Calculated properties

Crystal; Symmetry; Theory; Result
Ca5MgFe4(CO2)2(CO3)12; P-1; r2SCAN+U; "cell volume 747.5 Å³; number of atoms in the cell 64"
K3TlS2O8; P-3m1; r2SCAN; "cell volume (14 atoms) 240.0 Å³; volume per atom 17.14 Å³"
AgCuB2S4; I-4; HSE06; "cell volume 243.1 Å³; number of formula units Z 2; volume per atom 15.19 Å³"
HfAu2; P6/mmm; HISS; "cell volume 54.93 Å³; number of formula units Z 1; volume per atom 18.31 Å³"
Al3FeY2; R-3m; r2SCAN; "cell volume (hexagonal axes, 18 atoms) 349.9 Å³; volume per atom 19.44 Å³"
MgCdTe2; P3m1; r2SCAN; cell volume (4 atoms) 138.2 Å³
Ta3InO9; C2/c; HSE06; "cell volume 1000 Å³; number of atoms in the cell 52"
Nb5Ta3Al8Sr16O48; P4/mmm; HSE06; "cell volume 939.2 Å³; number of formula units Z 1"
Nb6Zr20CaN27; C2/m; r2SCAN; cell volume (108 atoms) 1271 Å³
Sn3GeSi2; C222; r2SCAN; cell volume (24 atoms) 664.3 Å³
AlZnNi3Ca; P2/m; PBEsol; "cell volume 87.19 Å³; number of formula units Z 1"
B2 CoAl; Pm-3m; r2SCAN+rVV10; "cell volume 22.35 Å³; number of formula units Z 1"
B1 SrO; -; HSE06; "cell volume 136.9 Å³; number of formula units Z 4"
ZnCs3H5; I4/mcm; r2SCAN; "cell volume 830.9 Å³; number of atoms in the cell 36"
Ag2CaSiSe4; I222; optB86b-vdW; "cell volume (16 atoms) 384.3 Å³; volume per atom 24.02 Å³"
AlNbO4; P-4m2; PET-OMat-S+D3(BJ) (machine-learned potential); "cell volume 60.20 Å³; number of formula units Z 1"
Cu4BiBa2O8; Cmmm; r2SCAN+U; "cell volume (30 atoms) 416.1 Å³; volume per atom 13.87 Å³"
HgCs3Cl5; I4/mcm; r2SCAN+rVV10; "cell volume (Z = 4) 1241 Å³; volume per atom 34.47 Å³"
AuCu2Pt5; Pbam; r2SCAN; "cell volume (16 atoms) 235.2 Å³; volume per atom 14.70 Å³"
Cd3Zn3SeTe5; P3m1; vdW-DF2; "cell volume 417.5 Å³; number of formula units Z 1; volume per atom 34.79 Å³"
GaNb6C4; Cmcm; r2SCAN; "cell volume 571.1 Å³; number of formula units Z 4"
NiMg2Sc; Cmcm; r2SCAN; cell volume (Z = 4) 303.7 Å³
Zn5Ni5Ca2; P-3m1; r2SCAN; cell volume (12 atoms) 178.6 Å³
AlFe; Pm-3m; PET-OMat-S (machine-learned potential); "cell volume 23.77 Å³; number of atoms in the cell 2"
CrIn2Se4; Imma; r2SCAN; cell volume (28 atoms) 710.0 Å³
GaNa3F6; Fm-3m; r2SCAN; "cell volume 516.9 Å³; number of atoms in the cell 40"
Cr2Hf5N3; R-3m; PBEsol; cell volume (hexagonal axes, Z = 3) 420.3 Å³
Sn2Cu3La; P6/mmm; PET-OMat-S (machine-learned potential); "cell volume (Z = 1) 121.4 Å³; volume per atom 20.23 Å³"
GaCu3Te4; I-42m; r2SCAN+rVV10; "cell volume 410.1 Å³; number of formula units Z 2"
Zr3PbO2; Pc; r2SCAN+rVV10; "cell volume 1036 Å³; number of atoms in the cell 60"
Ta2TiHfSi2; Fmm2; PBEsol; "cell volume (24 atoms) 404.0 Å³; volume per atom 16.83 Å³"
VTa2C2; R-3m; r2SCAN; "cell volume (hexagonal axes) 178.2 Å³; number of atoms in the cell 15"